Compound  Space group  Functional  Result
Rb$_3$CaV$_2$F$_9$  P$\bar{3}$m1  r2SCAN+U  density of states effective mass for electrons 0.49 m0; effective DOS N$_c$ (T = 300 K) 8.7e+18 cm⁻³; spacing of the two lowest conduction bands in the spin channel of the CBM 0.97 eV; hole effective mass m$_p$* 39 m0; E(VB) − E(VB−1) in the spin channel of the valence-band maximum 0.00 eV
C$_{12}$H$_{20}$N$_2$O  P2$_1$  r2SCAN+rVV10  density of states effective mass for electrons 7.5 m0; effective DOS N$_c$ (T = 300 K) 5.2e+20 cm⁻³; gap to the next-higher conduction band 0.07 eV; hole effective mass m$_p$* 9.4 m0; hole DOS effective mass 6.3 m0; hole effective density of states (Nv) at 300 K 4e+20 cm⁻³